First-principles data

With N12, we obtain for monoclinic SnCu2S3 a softest optical mode frequency at q = 0 (negative if unstable) of 56.90 1/cm.
Calculations on CaO2 (Pa-3) with HLE16 yield an average high-frequency dielectric constant of 2.712, a static refractive index n(0) averaged over directions of 1.647 and a linear birefringence (e-ray index minus o-ray index) of 0.000. In experiments on CaO2 (tetragonal, I4/mmm), the refractive index is 1.895 (at 589 nm).
With r2SCAN+rVV10, we obtain for Tl2HF3 (Immm) an electron effective mass parallel to the layers of 0.62 m_e, an electron density-of-states effective mass of 0.87 m_e, an effective density of states at the conduction band edge at 300 K of 2e+19 per cm³, an energy separation to the next conduction band of 0.09 eV, a hole effective mass mh* of 1.7 m_e and an in-plane hole mass of 1.1 m_e.
Calculations on orthorhombic ScSi(001) grown on monoclinic InNbO4(010) with r2SCAN+rVV10 yield a smallest cross-interface atomic separation of 1.78 Å and an interface dipole of -0.20 eV.
Calculations on alpha-Na3PO4 (P-421c) with r2SCAN yield a K0 of 56 GPa.
Calculations on NpTl2Cl6 (P21/c) with r2SCAN+U yield a mean net atomic charge of Tl from Bader analysis of 0.79 e, a mean net atomic charge of Np from Bader analysis of 2.34 e and a mean net atomic charge of Cl from Bader analysis of -0.65 e.
Calculations on V3Ca2O8 (P63) with r2SCAN+U yield a magnetic moment per atom of 0.00 μ_B/atom.
Calculations on VAgAs2Se6 (P1) with r2SCAN+rVV10 yield an energy barrier for interlayer sliding of 1.65 meV Å⁻².
With MS1, we obtain for Pb4Se3Te (R-3m) (remark: doubtful: it includes the strain energy of another functional's geometry) an E_f of -0.47 eV per atom.
Calculations on GeSi2O6 (C2/c) with r2SCAN yield a specific isochoric heat capacity cv at T = 298 K of 0.623 J/g·K.
With r2SCAN, we obtain for Ni2B (Pa-3) a magnetic moment per atom of 0.00 μ_B/atom.
With r2SCAN+rVV10 with HSE06 band edges, we obtain for the rhombohedral As(0001)/cubic CdTe(110) interface (remark: this method failed a lab check: a barrier's change between two metals on one substrate) a ΦBn of 0.253 eV and a ΦBp of 1.04 eV.
With r2SCAN, we obtain for Bi4La2O9 (C2) an energy separation ΔE to the next valence band of 0.31 eV.
Calculations on a SnZnIrSr(11-20) slab (R3m) (8.8 Å film) with r2SCAN+SOC yield a calculated band-gap energy of 0.00 eV.
Calculations on marcasite-type OsP2 with r2SCAN yield an E_f of -0.61 eV per atom. Experimentally, it has a formation enthalpy of -33 kcal/mol (298 K).
Calculations on S (Cmme) with optB88-vdW (remark: doubtful) yield a mh* (harmonic average over directions) of 0.503 m_e.